BaSi(PO4)2 (C2/m), holes in the valence band by r2SCAN + spin-orbit coupling => Seebeck coefficient at 900 K (doping 1e+18 per cm³) 783 μV/K, Seebeck coefficient at 900 K (doping 1e+19 per cm³) 585 μV/K, Seebeck coefficient at 900 K (doping 1e+20 per cm³) 386 μV/K, Seebeck coefficient at 900 K (doping 1e+21 per cm³) 188 μV/K
PdP2 (C2/c), holes in the valence band by r2SCAN + spin-orbit coupling (remark: The undoped crystal's own electrons and holes change the coefficient by 10 μV/K or more up to 10¹⁸ per cm³ at 600 K and up to 10¹⁹ at 900 K, and the second set's often at heavier doping and lower temperature too. Those values, of which some even have their sign reversed, hang on the gap, and on giving electrons and holes the same relaxation time. r2SCAN usually makes a gap too narrow. HSE06 gives these bands a gap of 0.99 eV) => Seebeck coefficient at 900 K (doping 1e+18 per cm³) -107 μV/K, Seebeck coefficient at 900 K (doping 1e+19 per cm³) 157 μV/K, Seebeck coefficient at 900 K (doping 1e+20 per cm³) 338 μV/K, Seebeck coefficient at 900 K (doping 1e+21 per cm³) 153 μV/K
TlIO4 (I41/a), holes in the valence band by r2SCAN + spin-orbit coupling => Seebeck coefficient at 900 K (doping 1e+18 per cm³) 818 μV/K, Seebeck coefficient at 900 K (doping 1e+19 per cm³) 619 μV/K, Seebeck coefficient at 900 K (doping 1e+20 per cm³) 420 μV/K, Seebeck coefficient at 900 K (doping 1e+21 per cm³) 220 μV/K
ZnSiAsP (Cc), free carriers (electrons) by HSE06 + spin-orbit coupling => Seebeck coefficient at 900 K (doping 1e+18 per cm³) -630 μV/K, Seebeck coefficient at 900 K (doping 1e+19 per cm³) -433 μV/K, Seebeck coefficient at 900 K (doping 1e+20 per cm³) -246 μV/K, Seebeck coefficient at 900 K (doping 1e+21 per cm³) -101 μV/K
BaAg2SiSeS3 (P1), holes in the valence band by r2SCAN + spin-orbit coupling => Seebeck coefficient at 900 K (doping 1e+18 per cm³) 541 μV/K, Seebeck coefficient at 900 K (doping 1e+19 per cm³) 345 μV/K, Seebeck coefficient at 900 K (doping 1e+20 per cm³) 164 μV/K
Sr3Se2S (P-3m1), holes in the valence band by r2SCAN + spin-orbit coupling => Seebeck coefficient at 900 K (doping 1e+18 per cm³) 666 μV/K, Seebeck coefficient at 900 K (doping 1e+19 per cm³) 468 μV/K, Seebeck coefficient at 900 K (doping 1e+20 per cm³) 276 μV/K, Seebeck coefficient at 900 K (doping 1e+21 per cm³) 118 μV/K
Ca2Nb2O7 (Cmc21), free carriers (electrons) by HSE06 + spin-orbit coupling => Seebeck coefficient at 900 K (doping 1e+18 per cm³) -742 μV/K, Seebeck coefficient at 900 K (doping 1e+19 per cm³) -544 μV/K, Seebeck coefficient at 900 K (doping 1e+20 per cm³) -346 μV/K, Seebeck coefficient at 900 K (doping 1e+21 per cm³) -150 μV/K
CoSi3P3 (P21), holes by r2SCAN + spin-orbit coupling (remark: The undoped crystal's own electrons and holes change the coefficient by 10 μV/K or more up to 10¹⁸ per cm³ at 900 K, and the second set's often at heavier doping and lower temperature too. Those values hang on the gap, and on giving electrons and holes the same relaxation time. r2SCAN usually makes a gap too narrow) => Seebeck coefficient at 900 K (doping 1e+18 per cm³) 745 μV/K, Seebeck coefficient at 900 K (doping 1e+19 per cm³) 577 μV/K, Seebeck coefficient at 900 K (doping 1e+20 per cm³) 379 μV/K, Seebeck coefficient at 900 K (doping 1e+21 per cm³) 183 μV/K